Simulation summary

Task: estimate the r2SCAN+rVV10 result for Pb₂Zn₃S₂Se₃ [R3m, #160].
Answer: conventional cell volume (hexagonal axes) 791.6 Å³ and number of atoms in the cell 30

Task: estimate the r²SCAN result for Na₂GeO₂Te [Cmc2₁, #36].
Answer: conventional cell volume (Z = 4) 472.1 Å³

Task: estimate the r²SCAN result for YCoAl₅ [P4/mmm, #123].
Answer: conventional cell volume 119.2 Å³ and number of atoms in the cell 7

Q: What does r²SCAN give for Ruddlesden-Popper Sr₄Fe₃O₁₀?
A: The conventional cell volume is 407.3 Å³ and the number of formula units Z is 2.